First-principles data

At the r2SCAN level, BrF3 in Cmc21 shows a total spin moment per formula unit of 0.00 μB.
At the r2SCAN level, α-B6O shows a net magnetic moment of 0.00 μB per formula unit.
According to r2SCAN+U, the sodium titanium oxide Na2Ti4O9 in C2/m has a net magnetic moment of 0.00 μB per formula unit.
According to r2SCAN, TaBiO3S in Cmcm has a total magnetic moment per formula unit of 0.00 μ_B.
According to r2SCANh, Ga21Si2As21 in P1 has a total magnetic moment per formula unit of 0.00 μB.
According to PBEsol, the sodium lithium iridium oxide Na2Li2IrO4 in C2/m has a magnetic moment of 1.00 μB/formula unit.
At the HSE06 level, SrCoGe2O6 in C2/c shows a magnetic moment of 0.00 μB per formula unit.
According to r2SCAN+rVV10, Ba3GaN3 in P63/m has a net magnetic moment of 0.00 μB per formula unit.
According to r2SCAN, the ruthenium iridium telluride RuIr2Te6 in C2/m has a total magnetic moment per formula unit of 0.00 μ_B.
According to r2SCAN+rVV10, CuMg3SbF5 in P21 has a total spin moment of 0.00 μB per formula unit.
According to r2SCAN, the strontium lanthanum platinum boride SrLaPt8B2 in P6/mmm has a magnetic moment per formula unit of 0.00 μB.
According to r2SCAN, the titanium oxide Ti2O in Cmcm has a net moment per formula unit of 0.00 μB.
According to PBE, the Mn-Ni-In compound MnNi4In in P63mc has a magnetic moment of 5.26 μB per formula unit.
According to r2SCAN, Nb3CAs in Cmcm has a magnetic moment of 0.00 μB/formula unit.
At the r2SCAN level, the manganese gallium silicide Mn2GaSi in P4/mmm shows a magnetic moment per formula unit of 0.00 μB.
At the r2SCAN level, the tantalum germanide Ta4Ge in C2 shows a magnetic moment of 0.00 μB per formula unit.
According to r2SCAN, the Tb-Au-Cd compound TbAu4Cd3 in Im-3m (remark: 4f moments left out) has a net moment per formula unit of 0.00 μB.
At the PBEsol level, the cobalt copper antimonide Co3Cu3Sb2 in P4mm (remark: another spin order may be lower) shows a net moment per formula unit of 2.46 μB.
According to r2SCAN, Hf2Ir2Co2InGa in P-4m2 (remark: other calculations of this phase find no net moment) has a magnetic moment of 2.04 μB per formula unit.
According to r2SCAN, the thallium thorium telluride Tl2ThTe3 in C2/m has a net moment per formula unit of 0.00 μB.
According to r2SCAN, the hafnium chromium nitride Hf5CrN6 in C2/m (remark: not the ground state) has a total spin moment per formula unit of 2.70 μB.
According to HSE06, the zinc tungsten oxide Zn2W3O8 in P63mc has a net moment per formula unit of 0.00 μB.
At the r2SCAN level, FeTl2IF4 in P4/mmm shows a magnetic moment per formula unit of 0.00 μB.
According to HSE06, the Zr-Mn-Zn-Hg compound ZrMnZn3Hg in R3m (remark: another spin order may be lower) has a net moment per formula unit of 1.70 μB.
At the r2SCAN+rVV10 level, O2Bi2F6 in Cmce shows a magnetic moment of 0.00 μB/formula unit.
According to r2SCAN+U, the barium strontium chromium fluoride BaSr2CrF8 in P-1 has a magnetic moment of 4.00 μB per formula unit.
At the r2SCAN+U level, the strontium manganese iron oxide Sr2MnFeO6 in P4/mmm shows a net magnetic moment of 7.12 μB/formula unit.
According to r2SCAN, MnCoB in Fmmm has a magnetic moment of 1.88 μB/formula unit.
According to r2SCAN, Zr2H3S2 in R-3m has a total magnetic moment per formula unit of 0.00 μB.
According to HSE06, the Mn-Co-Al compound MnCoAl2 in P4/mmm has a net moment per formula unit of 4.79 μB.
According to r2SCAN, Cr3Ag2Se4S2Te in P3 (remark: another spin order may be lower) has a total magnetic moment of 3.98 μB per formula unit.
At the r2SCAN+rVV10 level, the potassium beryllium phosphide KBeP in P4/nmm shows a total magnetic moment of 0.00 μB per formula unit.